Formula & Symmetry & Case & experimental value & Method & Result \\
\hline
Al1 Cu3 & I4/mmm & - & Al1 Cu3 (phase not stated): heat capacity = 97.24 J/(mol K) (290 to 373 K, mean over 17-100 C) & DFT (PBEsol) & lowest optical phonon at the zone centre (negative if imaginary) 154.3 cm⁻¹; mean linear thermal expansion coefficient at 300 K 14.40 10⁻⁶/K; mean Grüneisen parameter at 300 K 2.014; heat capacity at constant pressure at 300 K 95.76 J/(mol K); entropy at 298.15 K 120.68 J/(mol K) \\
In1 Sc1 Te2 & R$\bar{3}$m & - & - & DFT (PBEsol) & lowest optical phonon at the zone centre (negative if imaginary) 60.26 cm⁻¹; mean linear thermal expansion coefficient at 300 K 19.77 10⁻⁶/K; thermal expansion coefficient across the c axis at 300 K 15.09 10⁻⁶/K; thermal expansion coefficient along the c axis at 300 K 29.12 10⁻⁶/K; mean Grüneisen parameter at 300 K 1.607; heat capacity at constant pressure at 300 K 100.36 J/(mol K) \\
B4 Hf1 Y1 & Pmmm & - & - & PET-OMAD-S (machine-learned potential) & lowest optical phonon at the zone centre (negative if imaginary) 174.6 cm⁻¹; mean linear thermal expansion coefficient at 300 K 6.581 10⁻⁶/K; mean Grüneisen parameter at 300 K 1.443; heat capacity at constant pressure at 300 K 103.68 J/(mol K); entropy at 298.15 K 89.22 J/(mol K) \\
4H-silicon carbide (SiC) & - & P63mc starting geometry & linear thermal expansion coefficient = 4 10⁻⁶/K (4H), linear thermal expansion coefficient = 4.2 10⁻⁶/K (4H, in the basal plane), linear thermal expansion coefficient = 4.68 10⁻⁶/K (4H, along c), heat capacity = 27.6 J/(mol K) (4H, 298 K); SiC (phase not stated): Grüneisen parameter = 0.76 (high-temperature value, thermal expansion) & PET-OMAD-S (machine-learned potential) & lowest optical phonon at the zone centre (negative if imaginary) 186.1 cm⁻¹; mean linear thermal expansion coefficient at 300 K 2.358 10⁻⁶/K; thermal expansion coefficient across the c axis at 300 K 2.021 10⁻⁶/K; thermal expansion coefficient along the c axis at 300 K 3.032 10⁻⁶/K; mean Grüneisen parameter at 300 K 0.686; heat capacity at constant pressure at 300 K 27.42 J/(mol K) \\
As1 Ga4 P2 Sb1 & I$\bar{4}$ & - & - & r2SCAN meta-GGA & lowest optical phonon at the zone centre (negative if imaginary) 82.53 cm⁻¹; mean linear thermal expansion coefficient at 300 K 5.580 10⁻⁶/K; mean Grüneisen parameter at 300 K 0.761; heat capacity at constant pressure at 300 K 182.08 J/(mol K); entropy at 298.15 K 240.88 J/(mol K) \\
Co1 W1 & P4/mmm & - & - & DFT (PBEsol) & lowest optical phonon at the zone centre (negative if imaginary) 176.4 cm⁻¹; mean linear thermal expansion coefficient at 300 K 6.845 10⁻⁶/K; mean Grüneisen parameter at 300 K 2.041; heat capacity at constant pressure at 300 K 48.14 J/(mol K); entropy at 298.15 K 62.32 J/(mol K) \\
Cd1 Pd2 Zr1 & Fm$\bar{3}$m & - & - & DFT (PBEsol) & lowest optical phonon at the zone centre (negative if imaginary) 102.2 cm⁻¹; mean linear thermal expansion coefficient at 300 K 11.83 10⁻⁶/K; mean Grüneisen parameter at 300 K 2.297; heat capacity at constant pressure at 300 K 100.92 J/(mol K); entropy at 298.15 K 165.72 J/(mol K) \\
Mo1 Nb2 V1 & F$\bar{4}$3m & - & - & PET-OMAD-S (machine-learned potential) & lowest optical phonon at the zone centre (negative if imaginary) 167.3 cm⁻¹; mean linear thermal expansion coefficient at 300 K 7.785 10⁻⁶/K; mean Grüneisen parameter at 300 K 1.650; heat capacity at constant pressure at 300 K 95.08 J/(mol K); entropy at 298.15 K 127.32 J/(mol K) \\
Ba3 S1 Se2 & P$\bar{3}$m1 & - & - & r2SCAN meta-GGA & lowest optical phonon at the zone centre (negative if imaginary) 60.90 cm⁻¹; mean linear thermal expansion coefficient at 300 K 13.17 10⁻⁶/K; thermal expansion coefficient across the c axis at 300 K 13.26 10⁻⁶/K; thermal expansion coefficient along the c axis at 300 K 13.00 10⁻⁶/K; mean Grüneisen parameter at 300 K 1.420; heat capacity at constant pressure at 300 K 148.44 J/(mol K) \\
Co2 Ni1 Si3 & P4/mmm & - & - & DFT (PBEsol) & lowest optical phonon at the zone centre (negative if imaginary) 99.39 cm⁻¹; mean linear thermal expansion coefficient at 300 K 14.36 10⁻⁶/K; mean Grüneisen parameter at 300 K 2.678; heat capacity at constant pressure at 300 K 141.84 J/(mol K); entropy at 298.15 K 166.92 J/(mol K) \\
C6 Si5 Sn1 & Pmm2 & - & - & r2SCAN meta-GGA & lowest optical phonon at the zone centre (negative if imaginary) 143.8 cm⁻¹; mean linear thermal expansion coefficient at 300 K 2.597 10⁻⁶/K; mean Grüneisen parameter at 300 K 0.763; heat capacity at constant pressure at 300 K 172.0 J/(mol K); entropy at 298.15 K 122.9 J/(mol K) \\
Cd1 Ta3 & Cmmm & - & - & DFT (PBEsol) & lowest optical phonon at the zone centre (negative if imaginary) 41.99 cm⁻¹; mean linear thermal expansion coefficient at 300 K 8.595 10⁻⁶/K; mean Grüneisen parameter at 300 K 1.894; heat capacity at constant pressure at 300 K 100.72 J/(mol K); entropy at 298.15 K 162.24 J/(mol K) \\